Calculated properties

## bismuth zinc titanate in I4mm, #107
r2SCAN shifted to the HSE06 gap results
optical absorption edge at 1 μm⁻¹ (direct transitions only): 3.93 eV
calculated onset energy in excess of the band gap E_g: 1.21 eV
optical absorption edge at 10 μm⁻¹ (direct transitions only): 4.09 eV
direct optical absorption coefficient α at λ = 589 nm: 0.00 per μm
theoretical maximum power conversion efficiency of a 0.5 μm thick solar cell from direct absorption: 0.0 %

## C₃₆H₃₀Ge₂O₂ in P1̄, #2
r2SCAN+rVV10 results
calculated band gap: 3.6 eV

## Cu₃PSe₂S₂ in Pmn2₁, #31, magnesium incorporated on the copper sublattice, 2a site (0, 0.17, 0), most favorable growth conditions for the defect
r2SCAN with HSE06 band edges results
E_form at the VBM (q = +1): 0.39 eV

## Ta₅Nb₃Mn₄In₄ in I4mm, #107, pressure: 5 GPa
r2SCAN results
density of electronic states g(E) within roughly 0.4 eV on either side of the Fermi level: 0.626 states/eV per atom

## Sr₂Ag₃RuO₆ in C2/m, #12
r2SCAN results
remark: has imaginary modes; without LO-TO splitting
maximum zone-center phonon frequency (no LO-TO splitting): 657 cm-1

## CoNiHg₂ in P4/mmm, #123
PET-OMat-S (machine-learned potential) results
remark: not the ground state
C44: 65.34 GPa
ν (Hill average): 0.402

## RbBiMnI6 in P312
r2SCAN+U+rVV10 results
E_above_hull: 41 meV/atom
D_calc: 4.61 g cm⁻³
energy of formation including the spin-orbit interaction: -0.818 eV per atom

## CdSb₂F₈ in C2/m, #12
r2SCAN + SOC results
spin splitting of the valence band: 0.00 meV
valence-band linear Rashba/Dresselhaus spin-splitting coefficient: 0.00 eV Å
conduction-band spin splitting: 0.00 meV
spin-splitting coefficient α_CB: 0.00 eV Å

## Sr₅Bi₃ in P6₃/mcm, #193
r2SCAN+rVV10 results
Sr c-axis RMS displacement at 298 K: 0.160 Å
root mean square atomic displacement (Sr, ⊥ c, 298 K): 0.115 Å
Bi c-axis RMS displacement at 298 K: 0.133 Å
root mean square atomic displacement (Bi, ⊥ c, 298 K): 0.095 Å

## KPuN₂ in R3̄m, #166
r2SCAN results
K-site V_zz: -4.80 ×10²¹ V/m²
asymmetry parameter of the electric field gradient at K: 0.00
magnitude of the K quadrupole coupling constant: 7.01 MHz
frequency of the uppermost K NQR line: 3.50 MHz
N-site V_zz: 0.68 ×10²¹ V/m²
asymmetry parameter of the electric field gradient at N: 0.00

## VSbO5 in C2/c
HSE06 results
minimum optical phonon frequency ω_min at the Γ point (imaginary modes negative): 37.53 cm-1

## calcium zinc oxysulfide in P6₃mc, #186
r2SCAN shifted to the HSE06 gap results
refractive index at 589 nm (E ⊥ c): 2.18
refractive index at 589 nm for light polarized along c: 2.07

## AgZnTe₂ in Amm2, #38
PET-OMAD-S (machine-learned potential) results
formation energy per atom: -0.1 eV per atom

## P21/m Zn3Mo2O9(10-2) on Pnma Sr3GeO(010)
r2SCAN+rVV10 results
interface separation energy: 1.52 J/m2
shortest distance across the interface: 1.89 Å
interface dipole potential: 1.72 eV

## zinc-blende AlP in F-43m, interstitial P
r2SCAN with HSE06 band edges results
unpaired-electron count n_unp at a net charge of +3: 0.00
unpaired-electron count n_unp at a net charge of +1: 0.00
unpaired-electron count n_unp at a net charge of 0: 1
unpaired-electron count n_unp at a net charge of -1: 0.00

## Pd₄PtAg₄ in I4/mmm, #139
EAM (force field) results
G_Hill: 42.37 GPa
VRH Young's modulus: 116.1 GPa
C11: 207.3 GPa
C12: 94.58 GPa
C13: 136.8 GPa
C33: 193.5 GPa